First-principles data

rVV10 gives a sheet of Ge2PtSe2Te2 [C2/m] (1 layer) a cleavage energy E_cl of 0.44 J m-2.
r²SCAN gives orthorhombic dicalcium stannide (Ca₂Sn) [Pnma] a wavenumber of the most intense infrared band of 128 1/cm, a highest infrared intensity among the vibrational modes of 271 km/mol, a total infrared intensity of 919 km/mol and a maximum polar LO phonon wavenumber of 206 1/cm.
r2SCAN+U+rVV10 predicts that monoclinic VCl₃·6H₂O [P2₁/c] has a bulk modulus B_0 of 22 GPa.
r2SCAN with spin–orbit coupling gives conduction-band electrons in orthorhombic zinc(II) sulfate (ZnSO₄) [Pnma] a (PF/τ)_max (300 K) of 2.9 ×10¹⁰ W/(m K² s), a (PF/τ)_max (600 K) of 8.0 ×10¹⁰ W/(m K² s) and a (PF/τ)_max (900 K) of 14 ×10¹⁰ W/(m K² s).
Boltzmann equation in r2SCAN+rVV10 gives monoclinic CrVO₂(OH)₂ [P2₁/c] (remark: without scattering by spins) a κ_ph anisotropy ratio (max/min, 300 K, r2SCAN-BTE) of 1.05, a lattice thermal conductivity along the least conductive direction at 300 K (dispersion-corrected r2SCAN) of 27.1 W/m-K and a κ_l,avg (300 K, phonon BTE, r2SCAN) of 27.57 W/m-K.
r²SCAN predicts that tetragonal SrMg₂InGa [I4mm] has a plasma energy of 4.98 eV, an rms band velocity at the Fermi level of 7.43 ×10⁵ m/s, an interconnect figure of merit ρλ of 15.3 ×10⁻¹⁶ Ω m², a minimum plasma energy ħω_p of 4.58 eV, a maximum plasma frequency of 5.70 eV and a ρλ product along the best axis of 11.9 ×10⁻¹⁶ Ω m².
a learned potential, quasi-harmonic to first order, on a structure that the potential relaxed and DFT didn't gives hexagonal TaMo₂C₃ [P6₃/mmc] an axial thermal expansivity (1/c)(dc/dT) at 300 K from an ML potential of 5.1 ×10⁻⁶ K⁻¹.
PBEsol predicts that tetragonal Li₂MnCl₄ [I4̄2m] (+2.4% biaxial strain in the (001) plane, other dimensions held) has a net magnetization of 0.71 μ_B/atom.
r²SCAN predicts that orthorhombic Ca₂Zn₃Si [Fmmm] has a plasma energy of 3.39 eV, an rms band velocity at the Fermi level of 4.19 ×10⁵ m/s, an interconnect figure of merit ρλ of 20.0 ×10⁻¹⁶ Ω m², a minimum plasma energy ħω_p of 3.21 eV, a maximum plasma frequency of 3.52 eV and a ρλ product along the best axis of 18.1 ×10⁻¹⁶ Ω m².
r²SCAN gives triclinic Nb₄CoRh₅ [P1̄] a shortest Nb–Rh bond length of 2.63 Å and a shortest Nb–Co bond length of 2.64 Å.
r²SCAN gives FePd6Ga [P4/mmm] a bulk modulus B_0 of 180 GPa.
r²SCAN predicts that TiNbGe2Si2 [C2] (-2.4% uniaxial strain along [010]) has a near-Fermi-level density of states (DOS, window half-width ≈ 0.2 eV) of 0.260 states/eV per atom, a strain energy of 7.892 meV atom⁻¹ and a σ_uniaxial (tensile > 0) of -6.984 GPa.